Crystal	Theory	Peak figure of merit with electrons at 900 K for the lattice scaled from 300 K
epsilon-Ag2V4O11	derived from AMSET without the carriers' screening of phonons (r2SCAN's bands fitted to HSE06's, with spin-orbit coupling), and from the phonons' Boltzmann equation (r2SCAN)	0.246